| compound | space group | functional | calculated absorption onset relative to the band gap [eV] | photon energy at which the direct absorption coefficient reaches 10 μm⁻¹ [eV] | α_direct at λ = 589 nm [per μm] | ideal solar conversion efficiency of a 0.5 micron thick PV cell without phonon-assisted absorption [%] |
|---|---|---|---|---|---|---|
| CsRbTeSe | P3m1 | r2SCAN+rVV10 shifted to the HSE06 gap | 1.90 | 3.71 | 0.66 | 7.6 |
| Na2Ce2US6 | C2/m | r2SCAN+rVV10 shifted to the HSE06 gap | 0.09 | 2.82 | 0.00 | 7.1 |
| LaRuSbO6 | P312 | r2SCAN shifted to the HSE06 gap | 0.00 | 1.82 | 13 | 24.8 |
| TiVO4 | P2_1/c | r2SCAN+U shifted to the HSE06 gap | 0.13 | 3.67 | 0.00 | 13.0 |
| NaBa3Pu2O9 | Cm | r2SCAN shifted to the HSE06 gap | 0.08 | 2.73 | 0.00 | 9.1 |
| TlLaI | P-3m1 | r2SCAN+rVV10 shifted to the HSE06 gap | 0.76 | 1.58 | 61 | 8.2 |
| RbLiHgF6 | P312 | r2SCAN shifted to the HSE06 gap | 0.71 | 3.33 | 0.00 | 2.2 |
| ordered Hg0.5Zn0.5S | P-4m2 | r2SCAN shifted to the HSE06 gap | 0.03 | 2.90 | 5.3 | 29.6 |